First-principles data

DFT (r2SCAN) run on tetragonal SmCu2Si2 (space group #139) finished: unit-cell volume = 160.0 Å³, number of formula units Z = 2, volume per atom = 16.00 Å³